Simulation summary

* monoclinic HfVF6 (hafnium vanadium fluoride) (C2/m, No. 12), (11-1) slab, half a plane of F termination above F, HfVF2, F, 2 F and F: r2SCAN+U calculated surface bandgap E_g 2.49 eV
* tetragonal MgCdTe2 (magnesium cadmium telluride) (P-4m2, No. 115), (100) slab, half a plane of CdTe termination above MgTe: r2SCAN+rVV10 calculated surface bandgap E_g 1.85 eV
* triclinic zinc pyrovanadate (P-1, No. 2), (001) slab, 2 O termination above Zn: r2SCAN calculated surface bandgap E_g 2.43 eV
* rhombohedral strontium hexafluorogermanate (R-3, No. 148), (01-12) slab, F termination above 2 F: r2SCAN calculated surface bandgap E_g 7.00 eV
* Ba(OH)2·H2O (Pmc21), (010) surface, ending in OH over 2 H: r2SCAN+rVV10 calculated surface bandgap E_g 4.91 eV
* orthorhombic BaSrSnSe4 (barium strontium tin selenide) (Ama2, No. 40), (100) slab, half a plane of Ba termination above Se: r2SCAN+rVV10 calculated surface bandgap E_g 2.04 eV
* orthorhombic Ag8SnSe6, (110) slab, Se termination above Ag, Ag and Ag: r2SCAN calculated surface bandgap E_g 0.37 eV
* orthorhombic Ba2HgS3 (barium mercury sulfide) (Pnma, No. 62), (101) slab, Ba termination above S, S and S: r2SCAN+rVV10 calculated surface bandgap E_g 1.41 eV